Calculated properties

When free holes in monoclinic ZrSe2S [P21/m] is calculated with r²SCAN+SOC (remark: The undoped crystal's own electrons and holes change the coefficient by 10 μV/K or more up to 10¹⁸ per cm³ at 600 K and up to 10¹⁹ at 900 K, and the second set's often at heavier doping and lower temperature too. Those values, of which some even have their sign reversed, hang on the gap, and on giving electrons and holes the same relaxation time. r2SCAN usually makes a gap too narrow. HSE06 gives these bands a gap of 1.25 eV), the Seebeck coefficient S at T = 600 K and doping concentration 1e+18 cm⁻³ is 579 μV/K, the Seebeck coefficient S at T = 600 K and doping concentration 1e+19 cm⁻³ is 537 μV/K, the Seebeck coefficient S at T = 600 K and doping concentration 1e+20 cm⁻³ is 342 μV/K and the Seebeck coefficient S at T = 600 K and doping concentration 1e+21 cm⁻³ is 153 μV/K. When free holes in monoclinic ordered Mg0.25Zn0.75S [Pm] is calculated with HSE06+SOC, the Seebeck coefficient S at T = 600 K and doping concentration 1e+18 cm⁻³ is 682 μV/K, the Seebeck coefficient S at T = 600 K and doping concentration 1e+19 cm⁻³ is 484 μV/K, the Seebeck coefficient S at T = 600 K and doping concentration 1e+20 cm⁻³ is 292 μV/K and the Seebeck coefficient S at T = 600 K and doping concentration 1e+21 cm⁻³ is 128 μV/K. We ran r²SCAN+SOC on conduction electrons in monoclinic ordered Ga0.25Al0.75N [Cm] and found that its Seebeck coefficient S at T = 600 K and doping concentration 1e+18 cm⁻³ is -422 μV/K, its Seebeck coefficient S at T = 600 K and doping concentration 1e+19 cm⁻³ is -230 μV/K and its Seebeck coefficient S at T = 600 K and doping concentration 1e+20 cm⁻³ is -80 μV/K. We ran HSE06+SOC on free holes in monoclinic Sb2Se3 [P21/m] and found that its Seebeck coefficient S at T = 600 K and doping concentration 1e+18 cm⁻³ is 398 μV/K, its Seebeck coefficient S at T = 600 K and doping concentration 1e+19 cm⁻³ is 243 μV/K, its Seebeck coefficient S at T = 600 K and doping concentration 1e+20 cm⁻³ is 85 μV/K and its Seebeck coefficient S at T = 600 K and doping concentration 1e+21 cm⁻³ is 63 μV/K. When free holes in pyrite-type ZnSe2 is calculated with r²SCAN+SOC (remark: The undoped crystal's own electrons and holes change the coefficient by 10 μV/K or more up to 10¹⁸ per cm³ at 900 K, and the second set's often at heavier doping and lower temperature too. Those values hang on the gap, and on giving electrons and holes the same relaxation time. r2SCAN usually makes a gap too narrow. HSE06 gives these bands a gap of 1.64 eV), the Seebeck coefficient S at T = 600 K and doping concentration 1e+18 cm⁻³ is 629 μV/K, the Seebeck coefficient S at T = 600 K and doping concentration 1e+19 cm⁻³ is 432 μV/K, the Seebeck coefficient S at T = 600 K and doping concentration 1e+20 cm⁻³ is 239 μV/K and the Seebeck coefficient S at T = 600 K and doping concentration 1e+21 cm⁻³ is 81 μV/K. When electrons in SiTe [Cm] is calculated with r²SCAN+SOC (remark: The undoped crystal's own electrons and holes change the coefficient by 10 μV/K or more up to 10¹⁸ per cm³ at 600 K and up to 10¹⁹ at 900 K, and the second set's often at heavier doping and lower temperature too. Those values hang on the gap, and on giving electrons and holes the same relaxation time. r2SCAN usually makes a gap too narrow. HSE06 gives these bands a gap of 0.92 eV), the Seebeck coefficient S at T = 600 K and doping concentration 1e+18 cm⁻³ is -541 μV/K, the Seebeck coefficient S at T = 600 K and doping concentration 1e+19 cm⁻³ is -418 μV/K, the Seebeck coefficient S at T = 600 K and doping concentration 1e+20 cm⁻³ is -233 μV/K and the Seebeck coefficient S at T = 600 K and doping concentration 1e+21 cm⁻³ is -84 μV/K. We ran HSE06+SOC on free holes in monoclinic NbAlO4 [P2/c] and found that its Seebeck coefficient S at T = 600 K and doping concentration 1e+18 cm⁻³ is 792 μV/K, its Seebeck coefficient S at T = 600 K and doping concentration 1e+19 cm⁻³ is 593 μV/K, its Seebeck coefficient S at T = 600 K and doping concentration 1e+20 cm⁻³ is 396 μV/K and its Seebeck coefficient S at T = 600 K and doping concentration 1e+21 cm⁻³ is 208 μV/K. We ran r²SCAN+SOC on conduction electrons in rhombohedral PtAg2F6 [R-3] (remark: The electrons are so heavy that they may hop rather than move in bands, which the calculation assumes) and found that its Seebeck coefficient S at T = 600 K and doping concentration 1e+18 cm⁻³ is -821 μV/K, its Seebeck coefficient S at T = 600 K and doping concentration 1e+19 cm⁻³ is -623 μV/K, its Seebeck coefficient S at T = 600 K and doping concentration 1e+20 cm⁻³ is -424 μV/K and its Seebeck coefficient S at T = 600 K and doping concentration 1e+21 cm⁻³ is -225 μV/K. We ran HSE06+SOC on free holes in orthorhombic GeB3 [Imma] and found that its Seebeck coefficient S at T = 600 K and doping concentration 1e+18 cm⁻³ is 720 μV/K, its Seebeck coefficient S at T = 600 K and doping concentration 1e+19 cm⁻³ is 522 μV/K, its Seebeck coefficient S at T = 600 K and doping concentration 1e+20 cm⁻³ is 327 μV/K and its Seebeck coefficient S at T = 600 K and doping concentration 1e+21 cm⁻³ is 149 μV/K. When conduction electrons in monoclinic Sr2Sb2O2Se3 [C2/m] is calculated with r²SCAN+SOC (remark: The undoped crystal's own electrons and holes change the coefficient by 10 μV/K or more up to 10¹⁸ per cm³ at 900 K, and the second set's often at heavier doping and lower temperature too. Those values hang on the gap, and on giving electrons and holes the same relaxation time. r2SCAN usually makes a gap too narrow. HSE06 gives these bands a gap of 1.12 eV), the Seebeck coefficient S at T = 600 K and doping concentration 1e+18 cm⁻³ is -595 μV/K, the Seebeck coefficient S at T = 600 K and doping concentration 1e+19 cm⁻³ is -398 μV/K, the Seebeck coefficient S at T = 600 K and doping concentration 1e+20 cm⁻³ is -214 μV/K and the Seebeck coefficient S at T = 600 K and doping concentration 1e+21 cm⁻³ is -80 μV/K. We ran r²SCAN+SOC on conduction electrons in tetragonal ordered Hg0.5Cd0.25Zn0.25S [I-42m] (remark: The undoped crystal's own electrons and holes change the coefficient by 10 μV/K or more up to 10¹⁸ per cm³ at 900 K, and the second set's often at heavier doping and lower temperature too. Those values hang on the gap, and on giving electrons and holes the same relaxation time. r2SCAN usually makes a gap too narrow. HSE06 gives these bands a gap of 1.38 eV) and found that its Seebeck coefficient S at T = 600 K and doping concentration 1e+18 cm⁻³ is -297 μV/K, its Seebeck coefficient S at T = 600 K and doping concentration 1e+19 cm⁻³ is -129 μV/K and its Seebeck coefficient S at T = 600 K and doping concentration 1e+20 cm⁻³ is -44 μV/K. When free holes in hexagonal Ba3Sb2P [P-62m] is calculated with r²SCAN+SOC (remark: The undoped crystal's own electrons and holes change the coefficient by 10 μV/K or more up to 10¹⁹ per cm³ at 600 K and up to 10²⁰ at 900 K, and the second set's often at heavier doping and lower temperature too. Those values, of which some even have their sign reversed, hang on the gap, and on giving electrons and holes the same relaxation time. r2SCAN usually makes a gap too narrow. HSE06 gives these bands a gap of 0.62 eV), the Seebeck coefficient S at T = 600 K and doping concentration 1e+18 cm⁻³ is -148 μV/K, the Seebeck coefficient S at T = 600 K and doping concentration 1e+19 cm⁻³ is 302 μV/K, the Seebeck coefficient S at T = 600 K and doping concentration 1e+20 cm⁻³ is 165 μV/K and the Seebeck coefficient S at T = 600 K and doping concentration 1e+21 cm⁻³ is 49 μV/K. We ran r²SCAN+SOC on free holes in tetragonal RuTbAsO [P4/nmm] (remark: The undoped crystal's own electrons and holes change the coefficient by 10 μV/K or more up to 10²¹ per cm³ at 300 K, up to 10²¹ at 600 K and up to 10²¹ at 900 K, and the second set's often at heavier doping and lower temperature too. Those values hang on the overlap, and on giving electrons and holes the same relaxation time. r2SCAN can close a real gap. In the DFT code and without spin-orbit coupling, HSE06 gives these bands no gap) and found that its Seebeck coefficient S at T = 600 K and doping concentration 1e+18 cm⁻³ is 9 μV/K, its Seebeck coefficient S at T = 600 K and doping concentration 1e+19 cm⁻³ is 9 μV/K, its Seebeck coefficient S at T = 600 K and doping concentration 1e+20 cm⁻³ is 8 μV/K and its Seebeck coefficient S at T = 600 K and doping concentration 1e+21 cm⁻³ is 6 μV/K. When free holes in antiperovskite SnBa3O is calculated with r²SCAN+SOC (remark: The undoped crystal's own electrons and holes change the coefficient by 10 μV/K or more up to 10¹⁹ per cm³ at 300 K, up to 10²⁰ at 600 K and up to 10²⁰ at 900 K, and the second set's often at heavier doping and lower temperature too. Those values hang on the overlap, and on giving electrons and holes the same relaxation time. r2SCAN can close a real gap. HSE06 gives these bands a gap of 0.04 eV), the Seebeck coefficient S at T = 600 K and doping concentration 1e+18 cm⁻³ is 35 μV/K, the Seebeck coefficient S at T = 600 K and doping concentration 1e+19 cm⁻³ is 54 μV/K, the Seebeck coefficient S at T = 600 K and doping concentration 1e+20 cm⁻³ is 104 μV/K and the Seebeck coefficient S at T = 600 K and doping concentration 1e+21 cm⁻³ is 76 μV/K. We ran r²SCAN+SOC on free holes in cubic BaB6 [Pm-3m] (remark: The undoped crystal's own electrons and holes change the coefficient by 10 μV/K or more up to 10¹⁹ per cm³ at 300 K, up to 10²⁰ at 600 K and up to 10²⁰ at 900 K, and the second set's often at heavier doping and lower temperature too. Those values, of which some even have their sign reversed, hang on the gap, and on giving electrons and holes the same relaxation time. r2SCAN usually makes a gap too narrow. HSE06 gives these bands a gap of 0.40 eV) and found that its Seebeck coefficient S at T = 600 K and doping concentration 1e+18 cm⁻³ is 2 μV/K, its Seebeck coefficient S at T = 600 K and doping concentration 1e+19 cm⁻³ is 26 μV/K, its Seebeck coefficient S at T = 600 K and doping concentration 1e+20 cm⁻³ is 152 μV/K and its Seebeck coefficient S at T = 600 K and doping concentration 1e+21 cm⁻³ is 90 μV/K. When free holes in trigonal Al2Mg2Te2Se3 [P-3m1] is calculated with r²SCAN+SOC, the Seebeck coefficient S at T = 600 K and doping concentration 1e+18 cm⁻³ is 621 μV/K, the Seebeck coefficient S at T = 600 K and doping concentration 1e+19 cm⁻³ is 425 μV/K, the Seebeck coefficient S at T = 600 K and doping concentration 1e+20 cm⁻³ is 245 μV/K and the Seebeck coefficient S at T = 600 K and doping concentration 1e+21 cm⁻³ is 112 μV/K. We ran r²SCAN+SOC on free holes in orthorhombic ZnBaS2 [Pnma] and found that its Seebeck coefficient S at T = 600 K and doping concentration 1e+18 cm⁻³ is 623 μV/K, its Seebeck coefficient S at T = 600 K and doping concentration 1e+19 cm⁻³ is 425 μV/K, its Seebeck coefficient S at T = 600 K and doping concentration 1e+20 cm⁻³ is 234 μV/K and its Seebeck coefficient S at T = 600 K and doping concentration 1e+21 cm⁻³ is 78 μV/K. We ran r²SCAN+SOC on free holes in orthorhombic MgSiP2 [Pna21] and found that its Seebeck coefficient S at T = 600 K and doping concentration 1e+18 cm⁻³ is 600 μV/K, its Seebeck coefficient S at T = 600 K and doping concentration 1e+19 cm⁻³ is 404 μV/K, its Seebeck coefficient S at T = 600 K and doping concentration 1e+20 cm⁻³ is 229 μV/K and its Seebeck coefficient S at T = 600 K and doping concentration 1e+21 cm⁻³ is 130 μV/K. When free holes in rhombohedral Sr3GeN3 [R-3] is calculated with HSE06+SOC, the Seebeck coefficient S at T = 600 K and doping concentration 1e+18 cm⁻³ is 665 μV/K, the Seebeck coefficient S at T = 600 K and doping concentration 1e+19 cm⁻³ is 475 μV/K, the Seebeck coefficient S at T = 600 K and doping concentration 1e+20 cm⁻³ is 280 μV/K and the Seebeck coefficient S at T = 600 K and doping concentration 1e+21 cm⁻³ is 103 μV/K. When electrons in C10H8CdCl2N2 [Pban] is calculated with HSE06+SOC (remark: The electrons are so heavy that they may hop rather than move in bands, which the calculation assumes), the Seebeck coefficient S at T = 600 K and doping concentration 1e+18 cm⁻³ is -733 μV/K, the Seebeck coefficient S at T = 600 K and doping concentration 1e+19 cm⁻³ is -534 μV/K, the Seebeck coefficient S at T = 600 K and doping concentration 1e+20 cm⁻³ is -335 μV/K and the Seebeck coefficient S at T = 600 K and doping concentration 1e+21 cm⁻³ is -130 μV/K. We ran HSE06+SOC on conduction electrons in monoclinic Ga2Ba3Sb4 [C2/m] and found that its Seebeck coefficient S at T = 600 K and doping concentration 1e+18 cm⁻³ is -4 μV/K, its Seebeck coefficient S at T = 600 K and doping concentration 1e+20 cm⁻³ is -12 μV/K and its Seebeck coefficient S at T = 600 K and doping concentration 1e+21 cm⁻³ is -21 μV/K. We ran r²SCAN+SOC on free holes in rhombohedral ordered CaSe0.5S0.5 [R-3m] and found that its Seebeck coefficient S at T = 600 K and doping concentration 1e+18 cm⁻³ is 580 μV/K, its Seebeck coefficient S at T = 600 K and doping concentration 1e+19 cm⁻³ is 385 μV/K, its Seebeck coefficient S at T = 600 K and doping concentration 1e+20 cm⁻³ is 207 μV/K and its Seebeck coefficient S at T = 600 K and doping concentration 1e+21 cm⁻³ is 83 μV/K. We ran HSE06+SOC on free holes in skutterudite IrSb3 and found that its Seebeck coefficient S at T = 600 K and doping concentration 1e+18 cm⁻³ is 293 μV/K, its Seebeck coefficient S at T = 600 K and doping concentration 1e+19 cm⁻³ is 130 μV/K and its Seebeck coefficient S at T = 600 K and doping concentration 1e+20 cm⁻³ is 47 μV/K. When conduction electrons in rhombohedral AuLiF6 [R-3] is calculated with HSE06+SOC (remark: The electrons are so heavy that they may hop rather than move in bands, which the calculation assumes), the Seebeck coefficient S at T = 600 K and doping concentration 1e+18 cm⁻³ is -887 μV/K, the Seebeck coefficient S at T = 600 K and doping concentration 1e+19 cm⁻³ is -688 μV/K, the Seebeck coefficient S at T = 600 K and doping concentration 1e+20 cm⁻³ is -490 μV/K and the Seebeck coefficient S at T = 600 K and doping concentration 1e+21 cm⁻³ is -290 μV/K.